Simulation summary

We ran revPBE on HfIr3 (Pm-3m) and found that its volume of the unit cell is 63.11 Å³, its number of formula units Z is 1 and its volume per atom is 15.78 Å³.
When Ge$_{3}$Sb$_{4}$ (Fd-3m, No. 227) is calculated with DFT (PBE), the unit cell volume (56 atoms) is 1645 Å³.
We ran HISS on Ti$_{3}$FeTe$_{6}$ (R-3, No. 148) and found that its volume of the unit cell (hexagonal axes) is 713.0 Å³ and its number of atoms in the cell is 30.
We ran r2SCAN+U on W(AsO3)(AsO4) (P213) and found that its volume of the unit cell (40 atoms) is 575.6 Å³.
When MnOsO$_{4}$ (P2$_{1}$/c, No. 14) is calculated with r2SCAN+U, the unit cell volume (Z = 2) is 128.6 Å³.
When zeta′-Au$_{5}$Sn is calculated with DFT (PBEsol), the volume of the conventional unit cell (hexagonal axes) is 321.7 Å³ and the number of atoms in the cell is 18.
When GaInO$_{3}$ (R-3, No. 148) is calculated with MACE-MPA-0+D3(BJ) (machine-learned potential), the volume of the unit cell (hexagonal axes, Z = 6) is 340.2 Å³.
When LuBi2O4Cl (P4/mmm) is calculated with PET-MAD-S 1.6 (machine-learned potential), the unit-cell volume (8 atoms) is 131.0 Å³.
We ran HSE06 hybrid DFT on Fe$_{3}$Se (Cmcm, No. 63) and found that its volume of the conventional unit cell (Z = 4) is 243.3 Å³.
When YMgCu$_{10}$ (Pmmm, No. 47) is calculated with r2SCAN meta-GGA, the unit-cell volume is 168.6 Å³ and the number of atoms in the cell is 12.
We ran PET-OMat-S+D3(BJ) (machine-learned potential) on rock-salt RbBr (Fm-3m, No. 225) and found that its volume of the unit cell is 327.1 Å³ and its number of atoms in the cell is 8.
We ran PBE0+SOC on Zn$_{2}$ZrTiO$_{6}$ (R3, No. 146) and found that its cell volume (hexagonal axes) is 327.1 Å³ and its number of formula units Z is 3.